At the r²SCAN+U level, lithium thallium vanadium fluoride (LiTl2V3F12) (R-3m) shows a principal EFG component V_zz at the Li site of 0.057 ×10²¹ V/m², a (V_xx − V_yy)/V_zz at the Li site of 0.00, a magnitude of C_Q(Li) of 0.055 MHz, a maximum lithium nuclear quadrupole resonance (NQR) frequency of 0.027 MHz, a principal EFG component V_zz at the Tl site of 1.45 ×10²¹ V/m² and a (V_xx − V_yy)/V_zz at the Tl site of 0.00.

According to r²SCAN+rVV10, indium ruthenium iodide (InRuI6) (C2) has a principal EFG component V_zz at the In site of 2.36 ×10²¹ V/m², a (V_xx − V_yy)/V_zz at the In site of 0.44, a magnitude of C_Q(In) of 44.1 MHz, a maximum indium nuclear quadrupole resonance (NQR) frequency of 7.23 MHz, a principal EFG component V_zz at the Ru site of -16.2 ×10²¹ V/m² and a (V_xx − V_yy)/V_zz at the Ru site of 0.06.

According to r²SCAN+U, FeH2P3O10 (P21/c) has a principal EFG component V_zz at the Fe site of -2.36 ×10²¹ V/m² and a (V_xx − V_yy)/V_zz at the Fe site of 0.72.

According to r²SCAN+U, silver copper oxide (AgCuO2) (P63/mmc) has a principal EFG component V_zz at the O site of 3.60 ×10²¹ V/m², a (V_xx − V_yy)/V_zz at the O site of 0.00, a magnitude of C_Q(O) of 2.23 MHz and a maximum oxygen nuclear quadrupole resonance (NQR) frequency of 0.669 MHz.

According to r2SCAN, PtCu2Sn8 intermetallic (C2/m) has a principal EFG component V_zz at the Cu site of 1.46 ×10²¹ V/m², a magnitude of C_Q(Cu) of 7.74 MHz and a maximum copper nuclear quadrupole resonance (NQR) frequency of 3.90 MHz.

At the r2SCAN level, calcium copper oxide (CaCu6O8) (Fm-3m) shows a principal EFG component V_zz at the Ca site of 0.36 ×10²¹ V/m², a (V_xx − V_yy)/V_zz at the Ca site of 0.79, a magnitude of C_Q(Ca) of 0.357 MHz, a maximum calcium nuclear quadrupole resonance (NQR) frequency of 0.071 MHz, a principal EFG component V_zz at the Cu site of -1.76 ×10²¹ V/m² and a (V_xx − V_yy)/V_zz at the Cu site of 0.63.

At the r²SCAN+rVV10 level, calcium actinium thallium nitride (CaAc2TlN) (P4/mmm) shows a principal EFG component V_zz at the Tl site of -2.00 ×10²¹ V/m², a (V_xx − V_yy)/V_zz at the Tl site of 0.00, a principal EFG component V_zz at the N site of 1.92 ×10²¹ V/m², a (V_xx − V_yy)/V_zz at the N site of 0.00, a magnitude of C_Q(N) of 0.949 MHz and a maximum nitrogen nuclear quadrupole resonance (NQR) frequency of 0.712 MHz.

At the r2SCAN level, barium scandium sulfide (BaSc2S4) (Pnma) shows a principal EFG component V_zz at the Ba site of 7.75 ×10²¹ V/m², a (V_xx − V_yy)/V_zz at the Ba site of 0.45, a magnitude of C_Q(Ba) of 44.2 MHz and a maximum barium nuclear quadrupole resonance (NQR) frequency of 22.8 MHz.

At the r²SCAN+rVV10 level, Cs2CaAg2(SCN)6·2H2O (P21/c) shows a principal EFG component V_zz at the Cs site of -3.81 ×10²¹ V/m², a (V_xx − V_yy)/V_zz at the Cs site of 0.39, a magnitude of C_Q(Cs) of 0.316 MHz, a maximum cesium nuclear quadrupole resonance (NQR) frequency of 0.067 MHz, a principal EFG component V_zz at the Ag site of -5.17 ×10²¹ V/m² and a (V_xx − V_yy)/V_zz at the Ag site of 0.97.

According to r²SCAN+U, calcium nickel oxide (Ca2Ni3O8) (C2/m) has a principal EFG component V_zz at the Ca site of -4.71 ×10²¹ V/m², a (V_xx − V_yy)/V_zz at the Ca site of 0.07, a magnitude of C_Q(Ca) of 4.65 MHz and a maximum calcium nuclear quadrupole resonance (NQR) frequency of 0.995 MHz.

At the r²SCAN+rVV10 level, barium strontium palladium silicide (BaSrPdSi) (R3m) shows a principal EFG component V_zz at the Ba site of -7.21 ×10²¹ V/m², a (V_xx − V_yy)/V_zz at the Ba site of 0.00, a magnitude of C_Q(Ba) of 41.1 MHz, a maximum barium nuclear quadrupole resonance (NQR) frequency of 20.6 MHz, a principal EFG component V_zz at the Sr site of 0.09 ×10²¹ V/m² and a (V_xx − V_yy)/V_zz at the Sr site of 0.00.

At the r2SCAN level, K2Zn(NH2)4 (P21/c) shows a principal EFG component V_zz at the Zn site of -2.24 ×10²¹ V/m², a (V_xx − V_yy)/V_zz at the Zn site of 0.48, a magnitude of C_Q(Zn) of 6.60 MHz and a maximum zinc nuclear quadrupole resonance (NQR) frequency of 1.90 MHz.

According to r²SCAN+rVV10, C4H10Cl2N2NiO2 (P21/c) has a principal EFG component V_zz at the N site of -5.50 ×10²¹ V/m², a (V_xx − V_yy)/V_zz at the N site of 0.10, a magnitude of C_Q(N) of 2.72 MHz, a maximum nitrogen nuclear quadrupole resonance (NQR) frequency of 2.11 MHz, a principal EFG component V_zz at the Ni site of 3.00 ×10²¹ V/m² and a (V_xx − V_yy)/V_zz at the Ni site of 0.38.

At the r2SCAN level, lanthanum vanadium germanide (LaVGe3) (P63/mmc) shows a principal EFG component V_zz at the La site of 0.59 ×10²¹ V/m², a (V_xx − V_yy)/V_zz at the La site of 0.00, a magnitude of C_Q(La) of 2.92 MHz, a maximum lanthanum nuclear quadrupole resonance (NQR) frequency of 0.627 MHz, a principal EFG component V_zz at the V site of -0.56 ×10²¹ V/m² and a (V_xx − V_yy)/V_zz at the V site of 0.00.

At the r²SCAN+rVV10 level, Cs2AsS5 (P-1) shows a principal EFG component V_zz at the As site of 9.94 ×10²¹ V/m², a (V_xx − V_yy)/V_zz at the As site of 0.27, a magnitude of C_Q(As) of 74.7 MHz and a maximum arsenic nuclear quadrupole resonance (NQR) frequency of 37.8 MHz.

According to r²SCAN+rVV10, Na2TlAsCl6 (R3) has a principal EFG component V_zz at the Tl site of 3.75 ×10²¹ V/m², a (V_xx − V_yy)/V_zz at the Tl site of 0.00, a principal EFG component V_zz at the As site of -0.58 ×10²¹ V/m², a (V_xx − V_yy)/V_zz at the As site of 0.00, a magnitude of C_Q(As) of 4.39 MHz and a maximum arsenic nuclear quadrupole resonance (NQR) frequency of 2.19 MHz.